| compound | space group | method | result |
|---|---|---|---|
| C14H18Ag2Cl4N2 | C2/m | r2SCAN+D3(BJ) | cell volume (80 atoms) 884.6 Å³ |
| NiBi2 intermetallic | P-3m1 | r2SCAN+rVV10 | cell volume 73.29 Å³; number of formula units Z 1 |
| AuAsO4 | C2/c | r2SCAN+D3(BJ) | cell volume (24 atoms) 353.5 Å³ |
| wurtzite SiGe | P63mc | PW91 | cell volume (4 atoms) 87.55 Å³ |
| RbAuS2O8 | P-1 | LDA | cell volume 163.2 Å³; number of atoms in the cell 12 |
| Pr2ZnSi | P4/mmm | HSE06 | cell volume 97.31 Å³; number of formula units Z 1 |
| potassium titanium fluoride (K2TiF6) | P-3m1 | AM05 | cell volume (9 atoms) 136.9 Å³ |
| hafnium chloride (HfCl2) | P63/mmc | r2SCAN+rVV10 | cell volume 124.4 Å³; number of atoms in the cell 6; volume per atom 20.74 Å³ |
| ZnCrSi4O10 | P4/ncc | PBEsol | cell volume (64 atoms) 768.6 Å³ |
| ErGa6 | P4/nbm | r²SCAN | cell volume (Z = 2) 260.5 Å³ |
| SrMg2Sn2 intermetallic | I4/mmm | r²SCAN | cell volume 289.4 Å³; number of formula units Z 2 |
| indium gallium oxide (InGaO3) | C2/m | PBEsol | cell volume (20 atoms) 231.7 Å³; volume per atom 11.58 Å³ |